First-principles data

Calculations on Ti4BN2 (Cmcm) with r²SCAN yield a shear modulus of 147 GPa, a Young's modulus of 365 GPa, a Poisson ratio of 0.24, a density of 4.98 g/cm³, a hydrostatic bulk modulus of 232 GPa and a universal anisotropy index of 0.11.
With r²SCAN, we obtain for C3N2Zr6 (C2/m) a shear modulus of 144 GPa, a Young's modulus of 350 GPa, a Poisson ratio of 0.21, a density of 6.65 g/cm³, a hydrostatic bulk modulus of 204 GPa and a universal anisotropy index of 0.00.